First-principles data

Hf1 Rh6 Ta1 (P4/mmm) | r²SCAN+SOC | volume of the conventional unit cell: 117.6 Å³ | number of atoms in the cell: 8 | volume per atom: 14.70 Å³
B1 Bi2 O6 Sc1 (R3) | DFT-PBE | cell volume V (hexagonal axes): 432.1 Å³ | number of formula units Z: 3 | volume per atom: 14.40 Å³
Au1 Si1 Y1 (P63/mmc) | DFT (r2SCAN) | conventional cell volume: 124.1 Å³ | number of formula units Z: 2
BaRhGa3 (Imma) | DFT (r2SCAN) | cell volume (Z = 4): 442.0 Å³ | volume per atom: 22.10 Å³
L12 ScPt3 | optB88-vdW | volume of the unit cell (Z = 1): 64.60 Å³
osbornite (titanium(III) nitride) | DFT (r2SCAN) | cell volume (8 atoms): 75.81 Å³
MgNiFeSnSe4 (Pma2) | r²SCAN+rVV10 | conventional cell volume (Z = 2): 348.0 Å³
Cd3 S2 Se1 (P-4m2) | DFT (r2SCAN) | unit-cell volume (Z = 2): 318.8 Å³
Ca1 Ga3 La2 Rh4 (P-4m2) | DFT (r2SCAN) | conventional cell volume (10 atoms): 199.9 Å³ | volume per atom: 19.99 Å³
Ni1 V1 (P4/mmm) | DFT (LDA) | volume of the conventional unit cell: 22.14 Å³ | number of atoms in the cell: 2 | volume per atom: 11.07 Å³
Cs2 Pm2 S6 U1 (C2/m) | r²SCAN+rVV10 | unit cell volume: 715.0 Å³ | number of atoms in the cell: 22 | volume per atom: 32.50 Å³
GaSe (C2/c) | vdW-DF-cx | volume of the unit cell (16 atoms): 347.2 Å³
FeCo2Pd (Pmm2) | DFT-PBEsol | unit cell volume (4 atoms): 47.09 Å³
C1 Cu1 S2 W2 (P3m1) | PET-OMAD-S (machine-learned potential) | unit-cell volume: 84.60 Å³ | number of formula units Z: 1 | volume per atom: 14.10 Å³
NiAs-type titanium monoantimonide | r²SCAN+SOC | conventional cell volume (Z = 2): 88.11 Å³ | volume per atom: 22.03 Å³
Cs3 F6 Ti1 (I4/mmm) | DFT-PBEsol | volume of the conventional unit cell: 432.4 Å³ | number of formula units Z: 2 | volume per atom: 21.62 Å³